DFT results

r²SCAN predicts that orthorhombic V<sub>2</sub>Ni<sub>5</sub>Ru (space group Pbam) has a V–Ni nearest-neighbor distance of 2.47 Å, a Ni–Ni nearest-neighbor distance of 2.48 Å and a V–Ru nearest-neighbor distance of 2.49 Å.

HSE06 gives triclinic Hg<sub>6</sub>S<sub>2</sub>Te<sub>3</sub>Se (space group P1) (remark: doubtful: it includes the strain energy of another functional's geometry) a mixing energy relative to Hg<sub>3</sub>SSe<sub>2</sub> and Hg<sub>3</sub>STe<sub>2</sub> in the Cmc21 structure of 3.579 meV atom⁻¹.